Formula & Space group & Case & Method & Remark & Result \\
\hline
La$_{3}$YO$_{6}$ & #148 & at 300 K & r²SCAN & - & frequency below which heat is carried (50%) 48 cm-1; frequency below which heat is carried (90%) 116 cm-1 \\
antiperovskite Co3SnC & Pm-3m & - & r²SCAN & - & absorption of a small sphere in water (400 to 700 nm) 14 μm²/μm³; absorption of a small sphere in water (700 to 1350 nm) 5.4 μm²/μm³ \\
TaW$_{5}$TcO$_{21}$ & #1 & - & r²SCAN & - & net moment 0.00 μB per atom \\
Mg$_{6}$Ir$_{2}$Zn & #136 & - & r²SCAN & - & states at the Fermi level 0.28 per eV per atom \\
Sc$_{2}$B & #227 & - & r²SCAN & - & density of states within about 0.4 eV of the Fermi level 1.133 states/eV per atom \\
Pb$_{5}$TeO$_{8}$ & #14 & - & r²SCAN & - & mean electron mass 0.75 electron masses \\
SrSiO$_{3}$ & #33 & - & r²SCAN & - & theoretical band gap 4.97 eV \\
Sr$_{5}$Ga$_{6}$O$_{14}$ & #14 & p-type carriers & r2SCAN + SOC & The holes are so heavy that they may hop rather than move in bands, which the calculation assumes & Seebeck coefficient at 900 K (doping 1e+18 per cm³) 811 μV/K; Seebeck coefficient at 900 K (doping 1e+19 per cm³) 613 μV/K; Seebeck coefficient at 900 K (doping 1e+20 per cm³) 414 μV/K; Seebeck coefficient at 900 K (doping 1e+21 per cm³) 216 μV/K \\
Ga$_{2}$Y$_{3}$N$_{5}$ & #160 & - & GGA-PBEsol & - & energy of formation -0.97 eV per atom \\
half-Heusler LiGaSi & - & - & r²SCAN & - & strongest Raman line 326 cm-1; strongest Raman line percent of area 83; strongest Raman line efficiency 14000 ×10⁻⁹ per cm per sr; total Raman efficiency 17000 ×10⁻⁹ per cm per sr; mean electronic permittivity 17.37 \\
CsMgPdCl$_{6}$ & #5 & - & HSE & - & theoretical least direct gap 1.89 eV \\
ThCl$_{4}$ & #141 & yttrium at the thorium position (YTh) & r2SCAN+rVV10 with HSE06 band edges & further charges may be stable & unpaired electrons (charge 0) 1; unpaired electrons (charge -1) 0.00 \\